formula & symmetry & functional & result \\
\hline
SnHgSeTe & R3m & PET-OMAD-S (machine-learned potential) & cell volume (hexagonal axes, Z = 3) 316.7 Å³ \\
Ca$_{32}$Ti$_7$RuN$_{32}$ & P1 & r2SCANh & volume of the conventional unit cell 1124 Å³; number of formula units Z 1 \\
Rb2PdTeO5 & P21/m & GGA-PBE & unit-cell volume (Z = 2) 408.4 Å³ \\
Nb3AsP2 & P-6m2 & PET-OMat-S (machine-learned potential) & unit cell volume 100.3 Å³; number of formula units Z 1; volume per atom 16.72 Å³ \\
B2 PdIn & - & GGA-PBEsol & volume of the unit cell 34.22 Å³; number of atoms in the cell 2; volume per atom 17.11 Å³ \\
Pb3SnSe4 & Cmmm & optB88-vdW & cell volume 481.1 Å³; number of formula units Z 2 \\
CaCoIn & Pnma & GGA-PBEsol & unit-cell volume (Z = 4) 240.7 Å³ \\
YAgMg & P-62m & r²SCAN & unit cell volume (9 atoms) 211.2 Å³; volume per atom 23.46 Å³ \\
L12 Fe$_3$Pt & Pm$\bar{3}$m & r²SCAN & unit cell volume (Z = 1) 52.56 Å³; volume per atom 13.14 Å³ \\
Nb$_6$Pd$_3$Au & Amm2 & MS0 & volume of the unit cell 334.9 Å³; number of formula units Z 2 \\
La$_2$MgZn & P4/mmm & GGA-PBE & unit cell volume 115.0 Å³; number of formula units Z 1 \\
Mg$_4$Pt$_2$Ag & R$\bar{3}$m & GGA-PBEsol & unit cell volume (hexagonal axes, 21 atoms) 373.9 Å³ \\
Na$_4$P$_3$ & Cmcm & r²SCAN & volume of the unit cell 608.2 Å³; number of atoms in the cell 28; volume per atom 21.72 Å³ \\
K$_2$Ge$_2$O$_3$ & I2$_1$3 & r²SCAN & volume of the unit cell 514.1 Å³; number of atoms in the cell 28 \\
AuMnZrS$_4$ & Imma & PET-OMat-S (machine-learned potential) & unit-cell volume 578.0 Å³; number of formula units Z 4; volume per atom 20.64 Å³ \\
Ge$_5$Te$_6$ & C2/m & r²SCAN & unit cell volume 607.4 Å³; number of atoms in the cell 22 \\
Cu$_2$InGaSe$_4$ & I$\bar{4}$ & GGA-PBEsol & unit-cell volume (16 atoms) 386.8 Å³ \\
HfNi$_2$B$_2$ & C2/c & r²SCAN & volume of the conventional unit cell (Z = 4) 208.0 Å³ \\
PbS & P6$_3$mc & LDA & cell volume 119.9 Å³; number of atoms in the cell 4 \\
zinc-blende BSb & - & PET-OMAD-S (machine-learned potential) & cell volume V (8 atoms) 142.5 Å³ \\
PdSn$_4$ & Ccce & GGA-PBEsol & unit cell volume (20 atoms) 478.8 Å³ \\
3R-MoSe$_2$ & - & optB86b-vdW & unit cell volume (hexagonal axes, Z = 3) 184.4 Å³ \\
mitrofanovite Pt$_3$Te$_4$ & - & rev-vdW-DF2 & unit cell volume (hexagonal axes) 501.7 Å³; number of atoms in the cell 21 \\
Ac$_2$MgHfTe$_6$ & P2$_1$/c & r2SCAN+rVV10 & cell volume 1262 Å³; number of formula units Z 4 \\